Computed values

[DFT-r2SCAN] lithium silver oxide Li4AgO3 [P-4m2, No. 115]: unit-cell volume (Z = 2) = 154.4 Å³, volume per atom = 9.650 Å³
[DFT (LDA)] strontium titanium tin oxide Sr2TiSnO6 [I4/m, No. 87]: unit cell volume = 245.3 Å³, number of atoms in the cell = 20
[DFT-r2SCAN] V2PdAuS4 [P312]: unit cell volume = 392.4 Å³, number of atoms in the cell = 24
[DFT-HSE06] Br1 Cl7 Sr4 [Pm, No. 6]: unit cell volume = 378.2 Å³, number of atoms in the cell = 12
[DFT-r2SCAN] half-Heusler HfPtPb [F-43m]: unit cell volume = 265.3 Å³, number of formula units Z = 4
[DFT-r2SCAN] LaYAgIn [F-43m]: conventional cell volume = 444.0 Å³, number of formula units Z = 4
[SevenNet-l3i5 (machine-learned potential)] TaAu4 intermetallic [C2/m, No. 12] (remark: doubtful: it relaxed to a cell whose proportions differ from the given one's by over 8%): cell volume = 177.7 Å³, number of formula units Z = 2
[DFT (LDA)] CrS2 (chromium disulfide) [P-3m1, No. 164]: unit cell volume = 46.98 Å³, number of formula units Z = 1
[DFT-r2SCAN] PbZn2SeTe2 [Imm2]: volume of the unit cell = 381.7 Å³, number of atoms in the cell = 12, volume per atom = 31.81 Å³
[DFT-PBEsol] BaSr2Hf3O9 [P-3m1]: unit cell volume (Z = 1) = 208.7 Å³, volume per atom = 13.92 Å³
[DFT-r2SCAN] yttrium chromium oxide Y2CrO6 [Pc, No. 7]: volume of the unit cell (Z = 2) = 234.0 Å³, volume per atom = 13.00 Å³
[HISS] Ge1 Mg3 O1 [Imma, No. 74]: cell volume (Z = 4) = 293.8 Å³
[PET-OMAD-S (machine-learned potential)] Ta3W3Ti2 intermetallic [Immm, No. 71]: volume of the conventional unit cell (Z = 2) = 263.7 Å³
[DFT-PBEsol] calcium lead copper oxide CaPbCu4O6 [Pmm2, No. 25]: volume of the conventional unit cell (12 atoms) = 154.8 Å³
[DFT (LDA)] Cd4STe3 [P3m1]: cell volume V = 249.2 Å³, number of formula units Z = 1
[DFT-PBE] Ti2SeS [Imm2]: unit-cell volume = 128.6 Å³, number of atoms in the cell = 8, volume per atom = 16.07 Å³
[r2SCAN+D3(BJ)] Al1 P1 Se4 [I222, No. 23]: volume of the unit cell (12 atoms) = 334.7 Å³
[DFT-r2SCAN] potassium lanthanum technetium oxide KLaTcO4 [C2/m, No. 12]: volume of the unit cell (Z = 4) = 395.6 Å³
[DFT-PBEsol] Al1 Ge1 Pd2 [C222, No. 21]: unit cell volume = 120.9 Å³, number of formula units Z = 2
[r2SCAN+U] O7 P2 V1 [Fdd2, No. 43]: cell volume = 1028 Å³, number of formula units Z = 8
[DFT-r2SCAN] C1 Te2 Y4 [C2/m, No. 12]: unit cell volume (Z = 2) = 351.6 Å³
[HISS] Cd2Al intermetallic [Cmmm, No. 65]: cell volume V = 245.2 Å³, number of atoms in the cell = 12
[DFT-PBEsol] Ba3 O12 Sn2 Sr1 Zr2 [I4mm, No. 107]: unit cell volume (40 atoms) = 566.7 Å³
[DFT-HSE06] thallium lutetium yttrium chloride TlLuYCl7 [R3, No. 146]: volume of the unit cell (hexagonal axes, Z = 3) = 897.6 Å³, volume per atom = 29.92 Å³